Calculated properties

tetragonal manganese(II) orthovanadate (space group I-4) by r²SCAN+U -> number of 3d electrons per manganese atom in filled states 5.1, occupied Mn 3d band center relative to the valence band maximum -2.70 eV, number of 3d electrons per vanadium atom in filled states 2.9, occupied V 3d band center relative to the valence band maximum -4.70 eV, number of 2p electrons per oxygen atom in filled states 5.0, occupied O 2p band center relative to the valence band maximum -3.95 eV
Pu2N2F (space group C2/m) by DFT (r2SCAN) -> number of 2p electrons per fluorine atom in filled states 5.5, occupied F 2p band center relative to the valence band maximum -6.93 eV
rhombohedral Ba6GaN (space group R-3) by DFT (r2SCAN) -> number of 5p electrons per barium atom in filled states 6.0, barium 5p band centre (filled states only, Fermi level at zero) -14.38 eV, number of 4s electrons per gallium atom in filled states 1.8, gallium 4s band centre (filled states only, Fermi level at zero) -5.49 eV, number of 4p electrons per gallium atom in filled states 3.1, gallium 4p band centre (filled states only, Fermi level at zero) -0.69 eV
hexagonal La3ZnAl3Ge2 (space group P-62m) by DFT (r2SCAN) -> number of 3p electrons per aluminum atom in filled states 2.1, aluminum 3p band centre (filled states only, Fermi level at zero) -2.85 eV, number of 4s electrons per germanium atom in filled states 1.3, germanium 4s band centre (filled states only, Fermi level at zero) -8.29 eV, number of 4p electrons per germanium atom in filled states 2.8, germanium 4p band centre (filled states only, Fermi level at zero) -2.22 eV
orthorhombic MgNiGa4 (space group Cmcm) by DFT (r2SCAN) -> number of 3d electrons per nickel atom in filled states 8.9, nickel 3d band centre (filled states only, Fermi level at zero) -2.31 eV, number of 4s electrons per gallium atom in filled states 1.2, gallium 4s band centre (filled states only, Fermi level at zero) -6.46 eV, number of 4p electrons per gallium atom in filled states 2.3, gallium 4p band centre (filled states only, Fermi level at zero) -3.98 eV
YMg11Ag (space group C2/m) by DFT (r2SCAN) -> number of 4d electrons per yttrium atom in filled states 2.7, yttrium 4d band centre (filled states only, Fermi level at zero) -1.10 eV, number of 4d electrons per silver atom in filled states 9.9, silver 4d band centre (filled states only, Fermi level at zero) -5.31 eV
orthorhombic Rb2Pd3S4 (space group Fmmm) by DFT (r2SCAN) -> number of 4p electrons per rubidium atom in filled states 6.0, occupied Rb 4p band center relative to the valence band maximum -11.21 eV, number of 4d electrons per palladium atom in filled states 8.9, occupied Pd 4d band center relative to the valence band maximum -2.56 eV, number of 3p electrons per sulfur atom in filled states 4.7, occupied S 3p band center relative to the valence band maximum -2.97 eV
hexagonal EuYbSi4N7 (space group P6_3mc) by DFT (r2SCAN) -> number of 4f electrons per ytterbium atom in filled states 13.2, ytterbium 4f band centre (filled states only, Fermi level at zero) -1.70 eV, number of 3p electrons per silicon atom in filled states 1.1, silicon 3p band centre (filled states only, Fermi level at zero) -6.47 eV, number of 2p electrons per nitrogen atom in filled states 4.4, nitrogen 2p band centre (filled states only, Fermi level at zero) -4.83 eV
KLaMgS3 (space group Pnma) by r²SCAN+rVV10 -> number of 3p electrons per potassium atom in filled states 6.0, occupied K 3p band center relative to the valence band maximum -12.81 eV, number of 5d electrons per lanthanum atom in filled states 1.8, number of 4f electrons per lanthanum atom in filled states 0.2, occupied La 4f band center relative to the valence band maximum -1.04 eV, number of 3p electrons per sulfur atom in filled states 5.1
triclinic YPSe3S (space group P-1) by r²SCAN+rVV10 -> number of 4d electrons per yttrium atom in filled states 1.7, number of 3p electrons per phosphorus atom in filled states 2.9, number of 4p electrons per selenium atom in filled states 4.4, occupied Se 4p band center relative to the valence band maximum -2.23 eV, number of 3p electrons per sulfur atom in filled states 4.6, occupied S 3p band center relative to the valence band maximum -2.85 eV
monoclinic K2Pu2VS6 (space group C2/m) by r²SCAN+rVV10 -> number of 3p electrons per potassium atom in filled states 6.0, potassium 3p band centre (filled states only, Fermi level at zero) -14.08 eV, number of 6d electrons per plutonium atom in filled states 2.3, number of 5f electrons per plutonium atom in filled states 5.1, plutonium 5f band centre (filled states only, Fermi level at zero) -1.53 eV, number of 3d electrons per vanadium atom in filled states 3.6
trigonal TiMnAs2 (space group P-3m1) by DFT (r2SCAN) -> number of 3d electrons per titanium atom in filled states 2.9, titanium 3d band centre (filled states only, Fermi level at zero) -2.26 eV, number of 3d electrons per manganese atom in filled states 5.5, manganese 3d band centre (filled states only, Fermi level at zero) -3.34 eV, number of 4s electrons per arsenic atom in filled states 1.7, arsenic 4s band centre (filled states only, Fermi level at zero) -11.38 eV
Pd6Zn5Al (space group Immm) by DFT (r2SCAN) -> number of 4d electrons per palladium atom in filled states 9.5, palladium 4d band centre (filled states only, Fermi level at zero) -3.60 eV, number of 3d electrons per zinc atom in filled states 10, zinc 3d band centre (filled states only, Fermi level at zero) -7.64 eV, number of 3p electrons per aluminum atom in filled states 2.5, aluminum 3p band centre (filled states only, Fermi level at zero) -4.18 eV
tetragonal Mg5PdIn2 (space group I4/mmm) by DFT (r2SCAN) -> number of 4d electrons per palladium atom in filled states 9.6, palladium 4d band centre (filled states only, Fermi level at zero) -3.09 eV, number of 5s electrons per indium atom in filled states 1.4, indium 5s band centre (filled states only, Fermi level at zero) -5.57 eV, number of 5p electrons per indium atom in filled states 2.9, indium 5p band centre (filled states only, Fermi level at zero) -3.12 eV
Sr6Ga2Bi (space group Immm) by DFT (r2SCAN) -> number of 4s electrons per gallium atom in filled states 1.6, gallium 4s band centre (filled states only, Fermi level at zero) -5.62 eV, number of 4p electrons per gallium atom in filled states 3.3, gallium 4p band centre (filled states only, Fermi level at zero) -1.02 eV, number of 6s electrons per bismuth atom in filled states 1.9, bismuth 6s band centre (filled states only, Fermi level at zero) -10.72 eV
hexagonal Hf2CP (space group P6_3/mmc) by DFT (r2SCAN) -> number of 5d electrons per hafnium atom in filled states 2.9, number of 2p electrons per carbon atom in filled states 3.4, carbon 2p band centre (filled states only, Fermi level at zero) -3.40 eV, number of 3p electrons per phosphorus atom in filled states 3.8, phosphorus 3p band centre (filled states only, Fermi level at zero) -3.38 eV
monoclinic Sc5GeTe5 (space group C2/m) by r²SCAN+rVV10 -> number of 3d electrons per scandium atom in filled states 1.8, scandium 3d band centre (filled states only, Fermi level at zero) -2.85 eV, number of 4s electrons per germanium atom in filled states 1.5, germanium 4s band centre (filled states only, Fermi level at zero) -8.63 eV, number of 4p electrons per germanium atom in filled states 3.5, germanium 4p band centre (filled states only, Fermi level at zero) -2.14 eV
monoclinic Sc4V2Al3C3 (space group C2/c) by DFT (r2SCAN) -> number of 2p electrons per carbon atom in filled states 3.4, carbon 2p band centre (filled states only, Fermi level at zero) -3.07 eV
cubic silver monoiodide (space group F-43m) by r²SCAN+rVV10 -> number of 4d electrons per silver atom in filled states 9.9, occupied Ag 4d band center relative to the valence band maximum -3.12 eV, number of 5p electrons per iodine atom in filled states 5.5, occupied I 5p band center relative to the valence band maximum -2.68 eV